When Co2 Fe2 Sn1 Ti3 [R-3m] is calculated with PBEsol, the unit-cell volume (hexagonal axes) is 312.7 Å³, the number of formula units Z is 3 and the volume per atom is 13.03 Å³.
We ran PET-OMAD-S (machine-learned potential) on As3 Cd4 Cs1 [R-3m] and found that its cell volume V (hexagonal axes) is 656.7 Å³ and its number of atoms in the cell is 24.
We ran PBE on N2 Nb1 Rb1 [I-42d] and found that its unit cell volume (Z = 4) is 321.1 Å³.
When H1 Nb1 Se2 [R3m] is calculated with r²SCAN+D3(BJ), the volume of the unit cell (hexagonal axes) is 201.4 Å³, the number of formula units Z is 3 and the volume per atom is 16.79 Å³.
We ran SevenNet-l3i5 (machine-learned potential) on Nb1 Pd2 [Immm] and found that its unit cell volume is 96.33 Å³ and its number of atoms in the cell is 6.
We ran PBEsol on Pb2SSe [R-3m] and found that its volume of the unit cell (hexagonal axes, 12 atoms) is 324.4 Å³.
We ran r²SCAN+rVV10 on manganese disulfide [R-3m] and found that its conventional cell volume (hexagonal axes) is 167.9 Å³ and its number of atoms in the cell is 9.
We ran optPBE-vdW on Ti2 V1 W1 [Fm-3m] and found that its cell volume is 255.3 Å³, its number of atoms in the cell is 16 and its volume per atom is 15.96 Å³.
When ordered HfS1.5Te0.5 [P3m1] is calculated with optB88-vdW, the cell volume V (6 atoms) is 148.0 Å³.
We ran r²SCAN on HfTiZnN [Cmcm] and found that its conventional cell volume is 218.4 Å³ and its number of formula units Z is 4.
When Pb2HfTiO6 [R3m] is calculated with rSCAN, the cell volume V (hexagonal axes) is 394.8 Å³ and the number of formula units Z is 3.
When SnTe [P63/mmc] is calculated with PBEsol, the cell volume V (Z = 2) is 126.0 Å³ and the volume per atom is 31.51 Å³.
We ran r²SCAN on Hg1 Mg1 Te3 Zn1 [Imm2] and found that its unit cell volume (12 atoms) is 390.2 Å³.
When Cs2 Nb1 Te4 Tl1 [Fddd] is calculated with r²SCAN+rVV10, the unit-cell volume (Z = 8) is 2920 Å³.
We ran PET-OMAD-S (machine-learned potential) on Sc3AlPb [Pm-3m] and found that its cell volume V (5 atoms) is 129.4 Å³ and its volume per atom is 25.88 Å³.
We ran r²SCAN+rVV10 on Cl2 H1 La1 [R3m] and found that its unit cell volume (hexagonal axes) is 271.4 Å³ and its number of atoms in the cell is 12.
We ran r²SCAN+SOC on Au3 Ba2 Ga1 [Pmm2] and found that its unit-cell volume is 167.9 Å³ and its number of formula units Z is 1.
When Cu1 N1 Ni3 [Pm-3m] is calculated with r²SCAN, the conventional cell volume (Z = 1) is 50.70 Å³.
We ran r²SCAN+rVV10 on PdPtP4 [P21/c] and found that its conventional cell volume is 200.4 Å³ and its number of atoms in the cell is 12.
When Ge2 N2 O1 [Cc] is calculated with r²SCAN, the volume of the unit cell is 270.2 Å³, the number of atoms in the cell is 20 and the volume per atom is 13.51 Å³.
When IrAgCu2Al4 [P3m1] is calculated with r²SCAN, the conventional cell volume is 119.7 Å³, the number of atoms in the cell is 8 and the volume per atom is 14.96 Å³.
When Pb4 S1 Se3 [P4/mmm] is calculated with PBEsol, the volume of the conventional unit cell is 220.9 Å³ and the number of formula units Z is 1.
When CoAl3 [Pm-3m] is calculated with PBEsol, the cell volume V (4 atoms) is 53.17 Å³.
We ran PET-MAD-S 1.6 (machine-learned potential) on Bi1 C1 K2 O7 P1 [P21/m] and found that its unit cell volume (Z = 2) is 411.5 Å³.
We ran PET-OMat-S (machine-learned potential) on Al1 Ni1 Ru1 [P3m1] and found that its unit cell volume is 79.71 Å³, its number of formula units Z is 2 and its volume per atom is 13.29 Å³.
We ran r²SCAN+SOC on Hf1 N2 Ta1 [P-3m1] and found that its volume of the unit cell (Z = 1) is 45.34 Å³ and its volume per atom is 11.33 Å³.
We ran PET-OMat-S (machine-learned potential) on Co2 Mn1 Pd9 [P4/mmm] and found that its unit-cell volume (Z = 1) is 175.8 Å³.
When Ca2 F6 Ti1 [P-3m1] is calculated with r²SCAN, the unit-cell volume (Z = 1) is 114.0 Å³ and the volume per atom is 12.67 Å³.
We ran LDA on GeSi2 [I41/amd] and found that its cell volume is 247.9 Å³, its number of atoms in the cell is 12 and its volume per atom is 20.66 Å³.
We ran HSE06 on Al7 Ir2 Ni3 Pt2 [P4/mmm] and found that its conventional cell volume is 181.7 Å³ and its number of atoms in the cell is 14.
We ran r²SCAN on Al1 C3 Si1 Zr5 [R3m] and found that its unit cell volume (hexagonal axes) is 482.8 Å³ and its number of formula units Z is 3.
We ran vdW-DF3-opt1 on CClN [I4mm] and found that its cell volume V is 131.3 Å³ and its number of atoms in the cell is 6.